Computed values

According to GGA-PBE, wurtzite InN [P63mc] has a volume of the unit cell of 64.37 Å³ and a number of formula units Z of 2.
At the PET-OMat-S (machine-learned potential) level, AgGa2AsSe2 [F222] shows a volume of the unit cell of 605.7 Å³ and a number of atoms in the cell of 24.